{"compound": "AlGa2Tl2Sb5", "space_group": "No. 160", "method": "PBEsol", "formation energy per atom [eV atom⁻¹]": 0.03}
{"compound": "Sr4Mg8In3Ga3Al2N16", "space_group": "Pm", "method": "r²SCAN", "formation energy per atom [eV atom⁻¹]": -0.84}
{"compound": "As2TeSeS", "space_group": "No. 9", "method": "optB86b-vdW", "formation energy per atom [eV atom⁻¹]": -0.02}
{"compound": "AgCuAl2Te4", "space_group": "I-4", "method": "r²SCAN", "formation energy per atom [eV atom⁻¹]": -0.42}
{"compound": "InNiLi2", "space_group": "No. 216", "method": "r2SCAN+rVV10", "formation energy per atom [eV atom⁻¹]": -0.18}
{"compound": "RuZnCl6", "space_group": "No. 12", "method": "r2SCAN+rVV10", "formation energy per atom [eV atom⁻¹]": -0.99}
{"compound": "Mo5SnO8", "space_group": "No. 14", "method": "r2SCAN+U", "formation energy per atom [eV atom⁻¹]": -1.57}
{"compound": "ScRh2F9", "space_group": "P321", "method": "r²SCAN", "formation energy per atom [eV atom⁻¹]": -2.58}
{"compound": "ZnMgSeS", "space_group": "No. 9", "method": "PET-OMat-S (machine-learned potential)", "formation energy per atom [eV atom⁻¹]": -1.04}
{"compound": "Ru2MoNb3", "space_group": "No. 65", "method": "r²SCAN", "formation energy per atom [eV atom⁻¹]": -0.28}
{"compound": "ErAu2", "space_group": "I4/mmm", "method": "BEEF-vdW", "formation energy per atom [eV atom⁻¹]": -0.86}
{"compound": "InPdSr", "space_group": "No. 187", "method": "SevenNet-l3i5 (machine-learned potential)", "remark": "doubtful: it relaxed to a cell whose proportions differ from the given one's by over 8%", "formation energy per atom [eV atom⁻¹]": -0.60}